monoclinic NaAsP2O8 (space group C2/m) by r2SCAN => energy above the hull (EAH) 17 meV atom⁻¹, atomisation energy per atom 4.79 eV/atom, density ρ 3.41 g/cm^3
Gd2(C3H2O6)3·6H2O (space group R32) by r²SCAN+rVV10 => energy above the hull (EAH) 65 meV atom⁻¹, atomisation energy per atom 4.91 eV/atom, density ρ 2.52 g/cm^3
melilite-type FeBa2Ge2O7 by r²SCAN+U => energy above the hull (EAH) 0.0 meV atom⁻¹, density ρ 4.90 g/cm^3
monoclinic AuBa8N2 (space group C2/m) by r²SCAN+rVV10 => energy above the hull (EAH) 45 meV atom⁻¹, atomisation energy per atom 3.29 eV/atom, density ρ 3.89 g/cm^3, formation energy with SOC -0.445 eV/atom
rhombohedral Y2GeI2 (space group R-3m) by r²SCAN+rVV10 => energy above the hull (EAH) 0.0 meV atom⁻¹, atomisation energy per atom 4.58 eV/atom, density ρ 5.16 g/cm^3, formation energy with SOC -1.438 eV/atom
cubic MgNaF3 (space group Pm-3m) by r2SCAN => energy above the hull (EAH) 50 meV atom⁻¹, atomisation energy per atom 4.55 eV/atom, density ρ 2.95 g/cm^3; vs experiment: MgNaF3 (neighborite, Pnma): density = 3.06 g/cm³ (calculated from X-ray cell)
C20H10Br2N2 (space group C2/c) by r²SCAN+rVV10 => energy above the hull (EAH) 288 meV atom⁻¹, atomisation energy per atom 5.53 eV/atom, density ρ 1.97 g/cm^3
monoclinic OsPr3I3 (space group P21/m) by r²SCAN+rVV10 (remark: 4f levels left out) => energy above the hull (EAH) 0.0 meV atom⁻¹, density ρ 6.64 g/cm^3, formation energy with SOC -1.097 eV/atom